Calculated properties

formula; space group; theory; result
KBrO3; R3m; GGA-PBE; "conventional cell volume (hexagonal axes) 281.2 Å³; number of formula units Z 3"
YScInAlO6; R3; LDA; conventional cell volume (hexagonal axes, 30 atoms) 342.5 Å³
LiFeCrOsO6; R3; r²SCAN; "conventional cell volume (hexagonal axes, Z = 3) 305.1 Å³; volume per atom 10.17 Å³"
SnV2O5; C2/c; r²SCAN+U+rVV10; "conventional cell volume (32 atoms) 355.8 Å³; volume per atom 11.12 Å³"
Ni2TeS2; P-1; r²SCAN+rVV10; "conventional cell volume 1036 Å³; number of atoms in the cell 60"
zincblende mercury telluride; -; Stillinger-Weber (force field); "conventional cell volume 269.6 Å³; number of atoms in the cell 8"
Sc2HfO; Cmmm; SevenNet-0 (machine-learned potential); "conventional cell volume 141.9 Å³; number of formula units Z 2"
La2TiVO6; Fm-3m; LDA; conventional cell volume (40 atoms) 453.1 Å³
NaAg3ZrSe4; P-43m; Hartree-Fock; "conventional cell volume (Z = 1) 315.6 Å³; volume per atom 35.07 Å³"
L12 NaPb3; -; r²SCAN; "conventional cell volume 117.8 Å³; number of atoms in the cell 4; volume per atom 29.44 Å³"
SnPb2CdS4; P4/mmm; GGA-PBEsol; "conventional cell volume (Z = 1) 190.1 Å³; volume per atom 23.77 Å³"
B2 NiGa; -; PW91; "conventional cell volume 24.89 Å³; number of atoms in the cell 2"